Calculated properties

- monoclinic SmCeTl$_{2}$S$_{4}$ (P2/m, #10): r2SCAN+rVV10 shifted to the HSE06 gap n(0) 2.39, ε$_{∞}$ 5.71, refractive index at 589 nm 2.50, static electronic birefringence 0.016, birefringence (λ = 589 nm) 0.011, energy at which direct absorption first reaches 1 per micrometre 2.57 eV
- hexagonal VS$_{2}$ (P6$_{3}$mc, #186): r2SCAN+rVV10 spin polarization of the current 46 %